Calculated properties

TaW7 intermetallic in Im-3m by DFT (r2SCAN) -> unit cell volume 257.7 Å³, number of formula units Z 2
Cu2Ag6In intermetallic in Immm by DFT (r2SCAN) -> unit cell volume 297.4 Å³, number of atoms in the cell 18